{"formula": "Ag2Mo3Te3O16", "sg": "C2", "xc": "DFT-r2SCAN", "conduction-band effective mass along the bc-plane normal [mₑ]": 1.7, "conduction-band effective mass along b [mₑ]": 2.2, "c-axis electron effective mass [mₑ]": 5.5}
{"formula": "Ba2Pd3CuGa4", "sg": "P-4m2", "xc": "DFT-r2SCAN", "reflectance trough wavelength [nm]": 630, "dip reflectance [%]": 67}
{"formula": "ordered Cs0.75K0.25F", "sg": "R3m", "xc": "HSE06+BSE", "binding energy of the lowest zero-momentum exciton [eV]": 1.190, "energy of the first bright exciton [eV]": 5.774, "refractive index at 589 nm including excitonic effects": 1.572}
{"formula": "1T-ZrS2", "sg": "P-3m1", "case": "at a temperature of 300 K", "xc": "r2SCAN+rVV10", "κ_L along a [W/m-K]": 17, "lattice thermal conductivity along the b axis [W/m-K]": 17, "LTC along the c-axis [W/m-K]": 3.4, "lab value": "thermal conductivity = 2.22 W/(m K)"}
{"formula": "LiAsF6", "sg": "R-3", "case": "n-type carriers", "xc": "r2SCAN+SOC", "(S²σ/τ)_max at T = 300 K [×10¹⁰ W/(m K² s)]": 4.3, "(S²σ/τ)_max at T = 600 K [×10¹⁰ W/(m K² s)]": 11, "(S²σ/τ)_max at T = 900 K [×10¹⁰ W/(m K² s)]": 19}
{"formula": "Sc2Ta", "sg": "C2/m", "xc": "DFT-r2SCAN", "ε′(633 nm)": 2.2, "optical dielectric constant (imaginary part, 633 nm)": 29}
{"formula": "BaO(100) [Fm-3m] with a LiBr(100) [Fm-3m] overlayer, coincidence cell 2", "xc": "r2SCAN+rVV10", "work per unit area to separate the interface into two free surfaces [J/m2]": 0.395, "smallest cross-interface atomic separation [Å]": 1.80, "potential step due to the interface dipole [eV]": 1.31}
{"formula": "Nb2Pd9Sb", "sg": "P4/mmm", "xc": "DFT-r2SCAN", "unsigned quadrupole coupling constant (QCC) of Sb [MHz]": 16.2, "highest Sb NQR frequency [MHz]": 4.86}